* Sr2PtTeO6 [C2/m], holes: HSE06 + spin-orbit coupling Seebeck coefficient (1e+18 cm⁻³ doping, 900 K) 792 μV K⁻¹, Seebeck coefficient (1e+19 cm⁻³ doping, 900 K) 593 μV K⁻¹, Seebeck coefficient (1e+20 cm⁻³ doping, 900 K) 395 μV K⁻¹, Seebeck coefficient (1e+21 cm⁻³ doping, 900 K) 196 μV K⁻¹
* Cs2PSe5 [P-1], holes: HSE06 + spin-orbit coupling Seebeck coefficient (1e+18 cm⁻³ doping, 900 K) 732 μV K⁻¹, Seebeck coefficient (1e+19 cm⁻³ doping, 900 K) 533 μV K⁻¹, Seebeck coefficient (1e+20 cm⁻³ doping, 900 K) 335 μV K⁻¹, Seebeck coefficient (1e+21 cm⁻³ doping, 900 K) 144 μV K⁻¹
* dolomite-type BaSn(BO3)2, holes: r²SCAN + spin-orbit coupling (remark: The holes are so heavy that they may hop rather than move in bands, which the calculation assumes) Seebeck coefficient (1e+18 cm⁻³ doping, 900 K) 868 μV K⁻¹, Seebeck coefficient (1e+19 cm⁻³ doping, 900 K) 670 μV K⁻¹, Seebeck coefficient (1e+20 cm⁻³ doping, 900 K) 472 μV K⁻¹, Seebeck coefficient (1e+21 cm⁻³ doping, 900 K) 272 μV K⁻¹
* CsCa(NO2)3 [R3], conduction-band electrons: HSE06 + spin-orbit coupling (remark: The electrons are so heavy that they may hop rather than move in bands, which the calculation assumes) Seebeck coefficient (1e+18 cm⁻³ doping, 900 K) -849 μV K⁻¹, Seebeck coefficient (1e+19 cm⁻³ doping, 900 K) -651 μV K⁻¹, Seebeck coefficient (1e+20 cm⁻³ doping, 900 K) -452 μV K⁻¹, Seebeck coefficient (1e+21 cm⁻³ doping, 900 K) -254 μV K⁻¹
* Mo3Te2Se2S2 [P3m1], holes: r²SCAN + spin-orbit coupling (remark: The undoped crystal's own electrons and holes change the coefficient by 10 μV/K or more up to 10²⁰ per cm³ at 300 K, up to 10²¹ at 600 K and up to 10²¹ at 900 K, and the second set's often at heavier doping and lower temperature too. Those values hang on the overlap, and on giving electrons and holes the same relaxation time. r2SCAN can close a real gap. HSE06 gives these bands no gap) Seebeck coefficient (1e+18 cm⁻³ doping, 900 K) 0 μV K⁻¹, Seebeck coefficient (1e+19 cm⁻³ doping, 900 K) 1 μV K⁻¹, Seebeck coefficient (1e+20 cm⁻³ doping, 900 K) 15 μV K⁻¹, Seebeck coefficient (1e+21 cm⁻³ doping, 900 K) 60 μV K⁻¹
* Ba2Mg3H10 [C2/m], conduction-band electrons: HSE06 + spin-orbit coupling Seebeck coefficient (1e+18 cm⁻³ doping, 900 K) -621 μV K⁻¹, Seebeck coefficient (1e+19 cm⁻³ doping, 900 K) -424 μV K⁻¹, Seebeck coefficient (1e+20 cm⁻³ doping, 900 K) -233 μV K⁻¹, Seebeck coefficient (1e+21 cm⁻³ doping, 900 K) -83 μV K⁻¹
* Ba2YAg5S6 [C2/m], conduction-band electrons: r²SCAN + spin-orbit coupling Seebeck coefficient (1e+18 cm⁻³ doping, 900 K) -596 μV K⁻¹, Seebeck coefficient (1e+19 cm⁻³ doping, 900 K) -398 μV K⁻¹, Seebeck coefficient (1e+20 cm⁻³ doping, 900 K) -210 μV K⁻¹, Seebeck coefficient (1e+21 cm⁻³ doping, 900 K) -58 μV K⁻¹
* Li3CuO3 [P42/mnm], holes: r²SCAN + spin-orbit coupling (remark: The undoped crystal's own electrons and holes change the coefficient by 10 μV/K or more up to 10¹⁸ per cm³ at 900 K, and the second set's often at heavier doping and lower temperature too. Those values hang on the gap, and on giving electrons and holes the same relaxation time. r2SCAN usually makes a gap too narrow; The holes are so heavy that they may hop rather than move in bands, which the calculation assumes) Seebeck coefficient (1e+18 cm⁻³ doping, 900 K) 785 μV K⁻¹, Seebeck coefficient (1e+19 cm⁻³ doping, 900 K) 750 μV K⁻¹, Seebeck coefficient (1e+20 cm⁻³ doping, 900 K) 553 μV K⁻¹, Seebeck coefficient (1e+21 cm⁻³ doping, 900 K) 356 μV K⁻¹
* PbReO4Cl [Pmn21], conduction-band electrons: r²SCAN + spin-orbit coupling Seebeck coefficient (1e+18 cm⁻³ doping, 900 K) -785 μV K⁻¹, Seebeck coefficient (1e+19 cm⁻³ doping, 900 K) -586 μV K⁻¹, Seebeck coefficient (1e+20 cm⁻³ doping, 900 K) -388 μV K⁻¹, Seebeck coefficient (1e+21 cm⁻³ doping, 900 K) -187 μV K⁻¹
* ScOF [P21/c], conduction-band electrons: r²SCAN + spin-orbit coupling (remark: The electrons are so heavy that they may hop rather than move in bands, which the calculation assumes) Seebeck coefficient (1e+18 cm⁻³ doping, 900 K) -883 μV K⁻¹, Seebeck coefficient (1e+19 cm⁻³ doping, 900 K) -685 μV K⁻¹, Seebeck coefficient (1e+20 cm⁻³ doping, 900 K) -486 μV K⁻¹, Seebeck coefficient (1e+21 cm⁻³ doping, 900 K) -288 μV K⁻¹
* alpha-PbO2-type SnO2 [Pbcn], conduction-band electrons: HSE06 + spin-orbit coupling Seebeck coefficient (1e+18 cm⁻³ doping, 900 K) -443 μV K⁻¹, Seebeck coefficient (1e+19 cm⁻³ doping, 900 K) -250 μV K⁻¹, Seebeck coefficient (1e+20 cm⁻³ doping, 900 K) -91 μV K⁻¹
* Ba2ZrGeO6 [Fm-3m], holes: r²SCAN + spin-orbit coupling Seebeck coefficient (1e+18 cm⁻³ doping, 900 K) 850 μV K⁻¹, Seebeck coefficient (1e+19 cm⁻³ doping, 900 K) 652 μV K⁻¹, Seebeck coefficient (1e+20 cm⁻³ doping, 900 K) 454 μV K⁻¹, Seebeck coefficient (1e+21 cm⁻³ doping, 900 K) 256 μV K⁻¹
* Li3Ga(BO3)2 [P-1], electrons: r²SCAN + spin-orbit coupling Seebeck coefficient (1e+18 cm⁻³ doping, 900 K) -580 μV K⁻¹, Seebeck coefficient (1e+19 cm⁻³ doping, 900 K) -382 μV K⁻¹, Seebeck coefficient (1e+20 cm⁻³ doping, 900 K) -194 μV K⁻¹, Seebeck coefficient (1e+21 cm⁻³ doping, 900 K) -54 μV K⁻¹
* Bi14Mo5O36 [C2], holes: r²SCAN + spin-orbit coupling (remark: The holes are so heavy that they may hop rather than move in bands, which the calculation assumes) Seebeck coefficient (1e+18 cm⁻³ doping, 900 K) 832 μV K⁻¹, Seebeck coefficient (1e+19 cm⁻³ doping, 900 K) 634 μV K⁻¹, Seebeck coefficient (1e+20 cm⁻³ doping, 900 K) 436 μV K⁻¹, Seebeck coefficient (1e+21 cm⁻³ doping, 900 K) 238 μV K⁻¹
* BiGaO2S [P4mm], conduction-band electrons: r²SCAN + spin-orbit coupling Seebeck coefficient (1e+18 cm⁻³ doping, 900 K) -502 μV K⁻¹, Seebeck coefficient (1e+19 cm⁻³ doping, 900 K) -307 μV K⁻¹, Seebeck coefficient (1e+20 cm⁻³ doping, 900 K) -137 μV K⁻¹
* K2AlF5 [P4/mmm], holes: HSE06 + spin-orbit coupling (remark: The holes are so heavy that they may hop rather than move in bands, which the calculation assumes) Seebeck coefficient (1e+18 cm⁻³ doping, 900 K) 835 μV K⁻¹, Seebeck coefficient (1e+19 cm⁻³ doping, 900 K) 637 μV K⁻¹, Seebeck coefficient (1e+20 cm⁻³ doping, 900 K) 438 μV K⁻¹, Seebeck coefficient (1e+21 cm⁻³ doping, 900 K) 238 μV K⁻¹
* Hg2P2O7·2H2O [P-1], conduction-band electrons: r²SCAN + spin-orbit coupling Seebeck coefficient (1e+18 cm⁻³ doping, 900 K) -553 μV K⁻¹, Seebeck coefficient (1e+19 cm⁻³ doping, 900 K) -356 μV K⁻¹, Seebeck coefficient (1e+20 cm⁻³ doping, 900 K) -171 μV K⁻¹
* NaClO4·2H2O [P-1], electrons: HSE06 + spin-orbit coupling Seebeck coefficient (1e+18 cm⁻³ doping, 900 K) -564 μV K⁻¹, Seebeck coefficient (1e+19 cm⁻³ doping, 900 K) -367 μV K⁻¹, Seebeck coefficient (1e+20 cm⁻³ doping, 900 K) -180 μV K⁻¹
* Hg5SeS4 [P3m1], conduction-band electrons: r²SCAN + spin-orbit coupling (remark: The undoped crystal's own electrons and holes change the coefficient by 10 μV/K or more up to 10¹⁹ per cm³ at 300 K, up to 10¹⁹ at 600 K and up to 10¹⁹ at 900 K, and the second set's often at heavier doping and lower temperature too. Those values hang on the gap, and on giving electrons and holes the same relaxation time. r2SCAN can close a real gap) Seebeck coefficient (1e+18 cm⁻³ doping, 900 K) -82 μV K⁻¹, Seebeck coefficient (1e+19 cm⁻³ doping, 900 K) -89 μV K⁻¹, Seebeck coefficient (1e+20 cm⁻³ doping, 900 K) -63 μV K⁻¹
* CsH5P2O6 [C2/c], conduction-band electrons: HSE06 + spin-orbit coupling Seebeck coefficient (1e+18 cm⁻³ doping, 900 K) -719 μV K⁻¹, Seebeck coefficient (1e+19 cm⁻³ doping, 900 K) -520 μV K⁻¹, Seebeck coefficient (1e+20 cm⁻³ doping, 900 K) -323 μV K⁻¹, Seebeck coefficient (1e+21 cm⁻³ doping, 900 K) -132 μV K⁻¹
* AgZn2GaS4 [I-42m], holes: r²SCAN + spin-orbit coupling Seebeck coefficient (1e+18 cm⁻³ doping, 900 K) 797 μV K⁻¹, Seebeck coefficient (1e+19 cm⁻³ doping, 900 K) 599 μV K⁻¹, Seebeck coefficient (1e+20 cm⁻³ doping, 900 K) 401 μV K⁻¹, Seebeck coefficient (1e+21 cm⁻³ doping, 900 K) 211 μV K⁻¹
* HgZnTe2 [Pmn21], holes: r²SCAN + spin-orbit coupling (remark: The undoped crystal's own electrons and holes change the coefficient by 10 μV/K or more up to 10¹⁸ per cm³ at 600 K and up to 10¹⁹ at 900 K, and the second set's often at heavier doping and lower temperature too. Those values, of which some even have their sign reversed, hang on the gap, and on giving electrons and holes the same relaxation time. r2SCAN usually makes a gap too narrow. HSE06 gives these bands a gap of 0.72 eV) Seebeck coefficient (1e+18 cm⁻³ doping, 900 K) -102 μV K⁻¹, Seebeck coefficient (1e+19 cm⁻³ doping, 900 K) 295 μV K⁻¹, Seebeck coefficient (1e+20 cm⁻³ doping, 900 K) 202 μV K⁻¹, Seebeck coefficient (1e+21 cm⁻³ doping, 900 K) 77 μV K⁻¹
* BiCuOS [P4/nmm], holes: r²SCAN + spin-orbit coupling (remark: The undoped crystal's own electrons and holes change the coefficient by 10 μV/K or more up to 10¹⁹ per cm³ at 600 K and up to 10²⁰ at 900 K, and the second set's often at heavier doping and lower temperature too. Those values, of which some even have their sign reversed, hang on the gap, and on giving electrons and holes the same relaxation time. r2SCAN usually makes a gap too narrow. HSE06 gives these bands a gap of 0.97 eV) Seebeck coefficient (1e+18 cm⁻³ doping, 900 K) -144 μV K⁻¹, Seebeck coefficient (1e+19 cm⁻³ doping, 900 K) -89 μV K⁻¹, Seebeck coefficient (1e+20 cm⁻³ doping, 900 K) 295 μV K⁻¹, Seebeck coefficient (1e+21 cm⁻³ doping, 900 K) 211 μV K⁻¹
* YAlSi [Cmcm], conduction-band electrons: r²SCAN + spin-orbit coupling (remark: The undoped crystal's own electrons and holes change the coefficient by 10 μV/K or more up to 10²¹ per cm³ at 300 K, up to 10²¹ at 600 K and up to 10²¹ at 900 K, and the second set's often at heavier doping and lower temperature too. Those values, of which some even have their sign reversed, hang on the overlap, and on giving electrons and holes the same relaxation time. r2SCAN can close a real gap) Seebeck coefficient (1e+18 cm⁻³ doping, 900 K) 9 μV K⁻¹, Seebeck coefficient (1e+19 cm⁻³ doping, 900 K) 9 μV K⁻¹, Seebeck coefficient (1e+20 cm⁻³ doping, 900 K) 9 μV K⁻¹, Seebeck coefficient (1e+21 cm⁻³ doping, 900 K) 10 μV K⁻¹